Formula; Space group; Theory; S_vib(50 K) [J/(mol K)]; S_vib(100 K) [J/(mol K)]; S_vib(200 K) [J/(mol K)]; S_vib(298 K) [J/(mol K)]; S_vib(600 K) [J/(mol K)]; S_vib(1000 K) [J/(mol K)]
Ti6Si2B; P-62m; r2SCAN; 4.5; 32.4; 115.2; 185.4; 328.5; 440.1